{"formula": "LuYSeS", "sg": "R3m", "xc": "GGA-PBEsol", "unit cell volume (hexagonal axes, Z = 3) [Å³]": 251.8}
{"formula": "Pb2SbTaO6", "sg": "P4/mmm", "xc": "GGA-PBE", "unit cell volume (Z = 1) [Å³]": 147.2}
{"formula": "Ru6Ge2Si", "sg": "P-62m", "xc": "GGA-PBEsol", "conventional cell volume [Å³]": 120.2, "number of atoms in the cell": 9}
{"formula": "LuH2Br", "sg": "R-3m", "xc": "optPBE-vdW", "conventional cell volume (hexagonal axes, 24 atoms) [Å³]": 363.5}
{"formula": "Cr3Mn10Si5", "sg": "I4mm", "xc": "r²SCAN", "unit cell volume (36 atoms) [Å³]": 460.4, "volume per atom [Å³]": 12.79}
{"formula": "AgZn2GaS4", "sg": "Pmn21", "xc": "HSEsol", "unit-cell volume (Z = 2) [Å³]": 322.1}
{"formula": "Li4Nb4SO7", "sg": "Cm", "xc": "GGA-PBEsol", "conventional cell volume [Å³]": 328.0, "number of formula units Z": 2, "volume per atom [Å³]": 10.25}
{"formula": "LaBN2", "sg": "R-3c", "xc": "r²SCAN+rVV10", "volume of the conventional unit cell (hexagonal axes) [Å³]": 929.5, "number of atoms in the cell": 72, "volume per atom [Å³]": 12.91}
{"formula": "In4AlAs4Sb", "sg": "R3m", "xc": "HSEsol", "conventional cell volume (hexagonal axes) [Å³]": 831.9, "number of atoms in the cell": 30, "volume per atom [Å³]": 27.73}
{"formula": "Cd2HgZnS4", "sg": "Pmm2", "xc": "GGA-PBEsol", "cell volume [Å³]": 186.6, "number of formula units Z": 1, "volume per atom [Å³]": 23.33}
{"formula": "Ce3Al", "sg": "Pm-3m", "xc": "PET-OMat-S (machine-learned potential)", "cell volume V [Å³]": 103.4, "number of formula units Z": 1, "volume per atom [Å³]": 25.86}
{"formula": "Ca3IrAg2", "sg": "Cmmm", "xc": "r²SCAN", "volume of the unit cell [Å³]": 550.3, "number of atoms in the cell": 24, "volume per atom [Å³]": 22.93}
{"formula": "B3O4F", "sg": "Cmc21", "xc": "r²SCAN+rVV10", "unit cell volume [Å³]": 374.1, "number of atoms in the cell": 32}
{"formula": "In2B2AsBi3", "sg": "C2", "xc": "GGA-PBEsol", "cell volume V (Z = 2) [Å³]": 407.7}
{"formula": "HfSiC2", "sg": "R3m", "xc": "MACE-MPA-0 (machine-learned potential)", "cell volume (hexagonal axes, 12 atoms) [Å³]": 161.4, "volume per atom [Å³]": 13.45}
{"formula": "ordered MoSe0.5Te1.5", "sg": "P3m1", "xc": "PBE+D3(BJ)", "unit cell volume [Å³]": 137.7, "number of atoms in the cell": 6}